Computed values

DFT (r2SCAN) predicts that Ba2IrPdB2N2 (P-4m2) has a conventional cell volume of 128.7 Å³ and a number of formula units Z of 1.
DFT (PBEsol) predicts that HfTiNbN3 (P3m1) has a cell volume V (6 atoms) of 62.68 Å³.
r2SCAN+U gives nickel ultraphosphate (NiP4O11) (P-1) a cell volume V (64 atoms) of 782.7 Å³ and a volume per atom of 12.23 Å³.
PET-OMAD-S (machine-learned potential) gives Sr2Ag3AuAl6 (P-6m2) a conventional cell volume (12 atoms) of 235.7 Å³.
DFT (r2SCAN) predicts that Ca2Ag3InSn4 (P-4m2) has a cell volume of 250.6 Å³ and a number of formula units Z of 1.
MS-B86bl gives delta-hafnium(III) nitride a unit-cell volume (8 atoms) of 92.01 Å³.
DFT (r2SCAN) predicts that lanthanum disilicide (LaSi2) (P6/mmm) has a cell volume V (Z = 1) of 65.10 Å³.
vdW-DF3-opt2 gives Bi2As (P-3m1) a volume of the unit cell of 182.5 Å³ and a number of atoms in the cell of 6.
DFT (r2SCAN) predicts that KAgSiF6 (F-43m) has a cell volume (Z = 4) of 555.0 Å³.
DFT (PBEsol) gives La3V2N6 (I4/mmm) a volume of the conventional unit cell (Z = 2) of 296.2 Å³ and a volume per atom of 13.46 Å³.
r2SCAN+rVV10 gives AgBi2SbS6 (R3) a volume of the unit cell (hexagonal axes) of 725.1 Å³, a number of formula units Z of 3 and a volume per atom of 24.17 Å³.
hybrid DFT (HSE06) predicts that Sn3SiGe2N8 (Cm) has a cell volume of 312.1 Å³, a number of formula units Z of 2 and a volume per atom of 11.15 Å³.